Calculated properties

trigonal Er2O2Se (space group P-3m1, #164)
functional: hybrid DFT (HSE06)
electronic dielectric constant: 4.92
refr. index: 2.22
Δn: 0.010
sub-gap reflectivity R: 0.143
αel: 11.2 Å³ per formula unit

tetragonal Ba3ZrS5 (space group I4/mcm, #140)
functional: r2SCAN and r2SCAN+rVV10
remark: has imaginary modes
electronic dielectric constant: 5.33
refr. index: 2.31
Δn: 0.049
sub-gap reflectivity R: 0.157
αel: 36.2 Å³ per formula unit
wavenumber of the highest-lying longitudinal polar phonon: 449 cm⁻¹

Sr2CdTeO6 (space group P21/c)
functional: DFT (r2SCAN)
electronic dielectric constant: 3.85
ionic part of the relative permittivity: 9.88
refr. index: 1.96
Δn: 0.008
sub-gap reflectivity R: 0.106
αel: 16.0 Å³ per formula unit

BaMn(CO3)F2 (space group P63/m)
functional: r2SCAN+U and HSE06
electronic dielectric constant: 2.73
ionic part of the relative permittivity: 9.61
refr. index: 1.65
Δn: 0.102
sub-gap reflectivity R: 0.061
αel: 9.02 Å³ per formula unit